DFT results

Compound & Symmetry & System & Functional & Magnetic-ion contribution to the states at the poorer edge of the DMFT gap (0 if there is no gap or a wide band sets it) [%] \\
\hline
VSi2N4 & P63/mmc & double counting: fixed, bands: pbesol, kelvin: 600 & PBEsol+DMFT at 600 K with a fixed double counting & 0.00 \\